PBE run on ZnSe finished: volume of the unit cell = 188.2 Å³, number of formula units Z = 4, volume per atom = 23.53 Å³
PBE+D3 run on cubic Ga3Te4 (Fd-3m) finished: volume of the unit cell (56 atoms) = 1627 Å³
SCAN run on tetragonal Rh2ZnMg (P4/mmm) finished: volume of the unit cell = 55.18 Å³, number of formula units Z = 1
r²SCAN run on orthorhombic CaMgGe2 (Pnma) finished: volume of the unit cell = 713.3 Å³, number of formula units Z = 8, volume per atom = 22.29 Å³
vdW-DF-cx run on cubic ScWF6 (Fm-3m) finished: volume of the unit cell = 534.6 Å³, number of atoms in the cell = 32
PBE run on rhombohedral Al4P3As (R3m) finished: volume of the unit cell (hexagonal axes) = 515.9 Å³, number of formula units Z = 3, volume per atom = 21.50 Å³
PBE run on BaHCl (P4/nmm) finished: volume of the unit cell (6 atoms) = 143.0 Å³
SevenNet-l3i5 (machine-learned potential) run on monoclinic Fe2CoNi (P2/m) finished: volume of the unit cell = 45.20 Å³, number of atoms in the cell = 4